{"formula": "LiBiI4", "sg": "P2/m", "xc": "r2SCAN+rVV10", "shear modulus [GPa]": 7.8, "Young's modulus [GPa]": 19.9, "Poisson ratio": 0.27, "density [g/cm³]": 5.35, "hydrostatic bulk modulus [GPa]": 14.3, "universal anisotropy index": 1.0}
{"formula": "Y2Ni3P4", "sg": "P-4m2", "xc": "r2SCAN", "shear modulus [GPa]": 90.3, "Young's modulus [GPa]": 224, "Poisson ratio": 0.24, "density [g/cm³]": 5.83, "hydrostatic bulk modulus [GPa]": 142, "universal anisotropy index": 0.14}
{"formula": "Ca4SbNTe", "sg": "Cmcm", "xc": "r2SCAN+rVV10", "shear modulus [GPa]": 34.8, "Young's modulus [GPa]": 85.5, "Poisson ratio": 0.23, "density [g/cm³]": 3.90, "hydrostatic bulk modulus [GPa]": 52.1, "universal anisotropy index": 0.35}
{"formula": "CrNiSi", "sg": "Pnma", "xc": "r2SCAN", "shear modulus [GPa]": 85}
{"formula": "LiHf3Re2", "sg": "P4/nmm", "xc": "r2SCAN", "shear modulus [GPa]": 64, "Young's modulus [GPa]": 170}
{"formula": "Ru2O5", "sg": "C2/c", "xc": "r2SCAN+rVV10", "shear modulus [GPa]": 98, "Young's modulus [GPa]": 248}
{"formula": "BaGa", "sg": "R-3m", "xc": "r2SCAN+rVV10", "shear modulus [GPa]": 9.6, "Young's modulus [GPa]": 24.9, "Poisson ratio": 0.30, "density [g/cm³]": 4.46, "hydrostatic bulk modulus [GPa]": 19.6, "universal anisotropy index": 15}
{"formula": "Co3AsO8", "sg": "C2/m", "xc": "r2SCAN+U", "shear modulus [GPa]": 81.7, "Young's modulus [GPa]": 202, "Poisson ratio": 0.24, "density [g/cm³]": 5.10, "hydrostatic bulk modulus [GPa]": 126, "universal anisotropy index": 0.55}
{"formula": "C8H10Cl2O4Pb2", "sg": "P2_1/c", "xc": "r2SCAN+rVV10", "shear modulus [GPa]": 13.3, "Young's modulus [GPa]": 34.1, "Poisson ratio": 0.28, "density [g/cm³]": 3.85, "hydrostatic bulk modulus [GPa]": 22.9, "universal anisotropy index": 1.0}
{"formula": "Ba7Bi4O", "sg": "C2/m", "xc": "r2SCAN+rVV10", "shear modulus [GPa]": 11.1, "Young's modulus [GPa]": 28.8, "Poisson ratio": 0.29, "density [g/cm³]": 5.74, "hydrostatic bulk modulus [GPa]": 22.7, "universal anisotropy index": 0.82}
{"formula": "Mo3Si4", "sg": "I4/mmm", "xc": "r2SCAN", "shear modulus [GPa]": 176, "Young's modulus [GPa]": 420, "Poisson ratio": 0.19, "density [g/cm³]": 6.94, "hydrostatic bulk modulus [GPa]": 227, "universal anisotropy index": 0.29}
{"formula": "TmOI", "sg": "P4/nmm", "xc": "r2SCAN+rVV10", "shear modulus [GPa]": 27.3, "Young's modulus [GPa]": 66.7, "Poisson ratio": 0.22, "density [g/cm³]": 7.63, "hydrostatic bulk modulus [GPa]": 29.7, "universal anisotropy index": 4.0}
{"formula": "Mn2SiB2", "sg": "Cmmm", "xc": "r2SCAN", "shear modulus [GPa]": 128, "Young's modulus [GPa]": 309}
{"formula": "YHfAu4", "sg": "P4/mmm", "xc": "r2SCAN", "shear modulus [GPa]": 51.3, "Young's modulus [GPa]": 137, "Poisson ratio": 0.34, "density [g/cm³]": 15, "hydrostatic bulk modulus [GPa]": 138, "universal anisotropy index": 1.2}
{"formula": "AgSn2Sb3", "sg": "Cc", "xc": "r2SCAN+rVV10", "shear modulus [GPa]": 17.8, "Young's modulus [GPa]": 47.4, "Poisson ratio": 0.33, "density [g/cm³]": 5.86, "hydrostatic bulk modulus [GPa]": 47.0, "universal anisotropy index": 0.63}
{"formula": "NbRhPt4", "sg": "Cmmm", "xc": "r2SCAN", "shear modulus [GPa]": 100, "Young's modulus [GPa]": 267, "Poisson ratio": 0.33, "density [g/cm³]": 17.7, "hydrostatic bulk modulus [GPa]": 262, "universal anisotropy index": 0.22}